Calculated properties

Mn2(SO4)3 (P2_1/c) / HSE06 / computed smallest direct gap: 2.79 eV